First-principles data

formula, space group, theory, basal-plane hole effective mass [m_e], mh* (∥ c) [m_e]
rhombohedral K3Ag3CdBr8, "R-3m, rhombohedral", r2SCAN+rVV10, 1.9, 5.8